First-principles data

CuHgSbSe3 in Cc by r²SCAN+rVV10 => total magnetic moment 0.00 μB per formula unit
CoFe2 in Fmmm, No. 69 by r2SCAN (remark: another spin order may be lower) => total magnetic moment 7.15 μB per formula unit
perovskite potassium magnesium hydride by r²SCAN+rVV10 => total magnetic moment 0.00 μB per formula unit
Ti8Fe2O19 in Amm2, No. 38 by r²SCAN+U => total magnetic moment 0.00 μB per formula unit